## La15Pt44B16 (lanthanum platinum boride) (I4/mmm)
r2SCAN results
net moment per formula unit: 0.00 μB

## DyNi4As2 (dysprosium nickel arsenide) (P42/mnm)
r2SCAN results
remark: 4f moments left out
total spin moment: 0.00 μB per formula unit

## intermetallic LaPd6Sn4 (P-6m2)
PBEsol results
magnetic moment: 0.00 μB/formula unit

## AgMoO2F4 (P-1)
r2SCAN+U results
net magnetic moment: 0.00 μB/formula unit

## HoCsSe2 (R-3m)
HSE06 results
remark: another spin order may be lower
total magnetic moment: 4.0 μB per formula unit

## intermetallic Cr2NiRh5 (I4/mmm)
r2SCAN results
net magnetic moment: 2.55 μB per formula unit

## Ba2PtNiSb2 (P-6m2)
rev-vdW-DF2 results
magnetic moment: 0.20 μB per formula unit

## 2H-VS2 (P63/mmc)
LDA results
magnetic moment: 0.00 μB per formula unit

## Cu2 Ge1 Hg1 S3 Se1 (Cm)
r2SCAN results
magnetic moment: 0.00 μB per formula unit

## In7Si (indium silicide) (Fm-3m)
r2SCAN results
total spin moment: 0.00 μB per formula unit

## F2 Ge1 I2 (C2/c)
r2SCAN+rVV10 results
net magnetic moment: 0.00 μB per formula unit

## MgIn2N2 (magnesium indium nitride) (R-3m)
r2SCAN results
magnetic moment per formula unit: 0.00 μB

## O2 Sb1 Tb2 (I4/mmm)
r2SCAN results
remark: 4f moments left out
total magnetic moment: 0.00 μB per formula unit

## Ti3IrC2 (titanium iridium carbide) (P63/mmc)
r2SCAN results
magnetic moment: 0.00 μB per formula unit

## Fe6GaGe (iron gallium germanide) (P-6m2)
PBEsol results
magnetic moment: 12.50 μB/formula unit

## TlCu2Se2 (thallium copper selenide) (I4/mmm)
HSEsol results
magnetic moment: 0.00 μB/formula unit